Computed values

monoclinic BaTeO4 (P21/c), 600 K by r2SCAN meta-GGA → frequency below which heat is carried in 100 nm grains (50%) 54 cm-1, frequency below which heat is carried in 100 nm grains (90%) 366 cm-1
rhombohedral Zr2FeNiSb2 (R3m), 600 K by r2SCAN meta-GGA → frequency below which heat is carried in 100 nm grains (50%) 108 cm-1, frequency below which heat is carried in 100 nm grains (90%) 168 cm-1
GdY7O12 (I212121), at 300 K by r2SCAN meta-GGA → frequency below which heat is carried in 100 nm grains (50%) 72 cm-1, frequency below which heat is carried in 100 nm grains (90%) 178 cm-1
tetragonal Sr2ZnN2 (I4/mmm), 300 K by r2SCAN meta-GGA → frequency below which heat is carried in 100 nm grains (50%) 92 cm-1, frequency below which heat is carried in 100 nm grains (90%) 188 cm-1
tetragonal AlCrSbO6 (P42nm), 300 K by r2SCAN+U → frequency below which heat is carried in 100 nm grains (50%) 130 cm-1, frequency below which heat is carried in 100 nm grains (90%) 340 cm-1
MgMnHfSe4 (Imma), at 300 K by r2SCAN meta-GGA → frequency below which heat is carried in 100 nm grains (50%) 36 cm-1, frequency below which heat is carried in 100 nm grains (90%) 130 cm-1
orthorhombic Sr2PdF6 (Cmce), 300 K by r2SCAN meta-GGA → frequency below which heat is carried in 100 nm grains (50%) 54 cm-1, frequency below which heat is carried in 100 nm grains (90%) 176 cm-1
hexagonal La3AgGeS7 (P63), 600 K by r2SCAN meta-GGA → frequency below which heat is carried in 100 nm grains (50%) 44 cm-1, frequency below which heat is carried in 100 nm grains (90%) 97 cm-1
In2SnO5 (Cmcm), at 300 K by r2SCAN meta-GGA → frequency below which heat is carried in 100 nm grains (50%) 82 cm-1, frequency below which heat is carried in 100 nm grains (90%) 221 cm-1
defect chalcopyrite HgAl2Te4, 600 K by r2SCAN+rVV10 → frequency below which heat is carried in 100 nm grains (50%) 27 cm-1, frequency below which heat is carried in 100 nm grains (90%) 83 cm-1
orthorhombic ordered Ba0.8Sr0.2S (Immm), 600 K by r2SCAN+rVV10 → frequency below which heat is carried in 100 nm grains (50%) 54 cm-1, frequency below which heat is carried in 100 nm grains (90%) 110 cm-1
hexagonal LaCuO2 (P63/mmc), 300 K by r2SCAN meta-GGA → frequency below which heat is carried in 100 nm grains (50%) 61 cm-1, frequency below which heat is carried in 100 nm grains (90%) 149 cm-1
trigonal Sr3Fe3SbSi2O14 (P321), 300 K by r2SCAN+U → frequency below which heat is carried in 100 nm grains (50%) 83 cm-1, frequency below which heat is carried in 100 nm grains (90%) 346 cm-1
orthorhombic HgP2 (Pna21), 300 K by r2SCAN meta-GGA → frequency below which heat is carried in 100 nm grains (50%) 49 cm-1, frequency below which heat is carried in 100 nm grains (90%) 186 cm-1
triclinic BaTi6O13 (P-1), 300 K by r2SCAN meta-GGA → frequency below which heat is carried in 100 nm grains (50%) 62 cm-1, frequency below which heat is carried in 100 nm grains (90%) 267 cm-1
SrCa5O6 (C2/m), at 600 K by r2SCAN meta-GGA → frequency below which heat is carried in 100 nm grains (50%) 103 cm-1, frequency below which heat is carried in 100 nm grains (90%) 254 cm-1
cubic TiMnCoGe (F-43m), 300 K by r2SCAN meta-GGA → frequency below which heat is carried in 100 nm grains (50%) 167 cm-1, frequency below which heat is carried in 100 nm grains (90%) 275 cm-1
monazite-type LaAsO4, 600 K by r2SCAN meta-GGA → frequency below which heat is carried in 100 nm grains (50%) 61 cm-1, frequency below which heat is carried in 100 nm grains (90%) 401 cm-1
orthorhombic InAlO3 (Pnma), 600 K by r2SCAN meta-GGA → frequency below which heat is carried in 100 nm grains (50%) 87 cm-1, frequency below which heat is carried in 100 nm grains (90%) 448 cm-1
orthorhombic BaY2Te4 (Pnma), 600 K by r2SCAN+rVV10 → frequency below which heat is carried in 100 nm grains (50%) 40 cm-1, frequency below which heat is carried in 100 nm grains (90%) 92 cm-1
rhombohedral ZnPtO3 (R-3), 300 K by r2SCAN meta-GGA → frequency below which heat is carried in 100 nm grains (50%) 76 cm-1, frequency below which heat is carried in 100 nm grains (90%) 184 cm-1
orthorhombic Ba2CrS3 (Pnma), 300 K by r2SCAN+rVV10 → frequency below which heat is carried in 100 nm grains (50%) 50 cm-1, frequency below which heat is carried in 100 nm grains (90%) 129 cm-1
cubic NiSeS (P213), 300 K by r2SCAN meta-GGA → frequency below which heat is carried in 100 nm grains (50%) 86 cm-1, frequency below which heat is carried in 100 nm grains (90%) 152 cm-1
Ag2ZnGeTe4 (I-4), at 300 K by r2SCAN+rVV10 → frequency below which heat is carried in 100 nm grains (50%) 32 cm-1, frequency below which heat is carried in 100 nm grains (90%) 80 cm-1
Ba3B2S6 (C2/c), at 300 K by r2SCAN+rVV10 → frequency below which heat is carried in 100 nm grains (50%) 48 cm-1, frequency below which heat is carried in 100 nm grains (90%) 99 cm-1
monoclinic Ba3Sr2Si2N6 (C2/c), 300 K by r2SCAN meta-GGA → frequency below which heat is carried in 100 nm grains (50%) 58 cm-1, frequency below which heat is carried in 100 nm grains (90%) 255 cm-1
orthorhombic ZnFeRhO4 (Imma), 300 K by r2SCAN+U → frequency below which heat is carried in 100 nm grains (50%) 96 cm-1, frequency below which heat is carried in 100 nm grains (90%) 241 cm-1
monoclinic RbAu(SeO4)2 (C2/m), 300 K by r2SCAN meta-GGA → frequency below which heat is carried in 100 nm grains (50%) 62 cm-1, frequency below which heat is carried in 100 nm grains (90%) 485 cm-1
Sr2CaPtO6 (P21/c), at 600 K by r2SCAN meta-GGA → frequency below which heat is carried in 100 nm grains (50%) 56 cm-1, frequency below which heat is carried in 100 nm grains (90%) 220 cm-1
triclinic CaFe2(P2O7)2 (P-1), 600 K by r2SCAN+U → frequency below which heat is carried in 100 nm grains (50%) 91 cm-1, frequency below which heat is carried in 100 nm grains (90%) 512 cm-1
Ba2Sr(BO3)2 (R-3m), at 300 K by r2SCAN meta-GGA → frequency below which heat is carried in 100 nm grains (50%) 62 cm-1, frequency below which heat is carried in 100 nm grains (90%) 202 cm-1
trigonal ordered Ba0.5Sr0.5AgAs (P-3m1), 300 K by r2SCAN+rVV10 → frequency below which heat is carried in 100 nm grains (50%) 56 cm-1, frequency below which heat is carried in 100 nm grains (90%) 94 cm-1